DySnO3Cl (space group C2/m) / r2SCAN+rVV10 (remark: 4f moments left out) / magnetic moment per formula unit: 0.00 μB
Mn3Ga (space group Pm-3m) / AM05 (remark: other calculations of this phase find no net moment) / magnetic moment per formula unit: 4.35 μB
Ir<sub>6</sub>Rh<sub>3</sub>Cr (space group P2<sub>1</sub>/m) / r2SCAN meta-GGA / magnetic moment per formula unit: 0.00 μB
AlMnV (space group P4/nmm) / r2SCAN meta-GGA / magnetic moment per formula unit: 0.00 μB
AlGaHf<sub>2</sub> (space group Amm2) / r2SCAN meta-GGA / magnetic moment per formula unit: 0.00 μB
Fe2CoNi (space group P2/m) / WC / magnetic moment per formula unit: 7.64 μB
CrGa<sub>3</sub>Cd<sub>2</sub>O<sub>8</sub> (space group R-3m) / r2SCAN+U / magnetic moment per formula unit: 0.00 μB
Sn<sub>3</sub>Mg<sub>5</sub>Sr (space group Amm2) / r2SCAN meta-GGA / magnetic moment per formula unit: 0.00 μB
ErRbS<sub>2</sub> (space group R-3m) / r2SCAN meta-GGA (remark: other calculations of this phase find no net moment) / magnetic moment per formula unit: 3.0 μB
ReZrS<sub>4</sub> (space group P-6m2) / DFT (PBEsol) (remark: doubtful) / magnetic moment per formula unit: 0.00 μB
Ga<sub>3</sub>ZnTi<sub>4</sub> (space group Fmmm) / r2SCAN meta-GGA / magnetic moment per formula unit: 0.00 μB
Al<sub>7</sub>Ag<sub>2</sub>Ca<sub>3</sub> (space group R-3m) / r2SCAN meta-GGA / magnetic moment per formula unit: 0.00 μB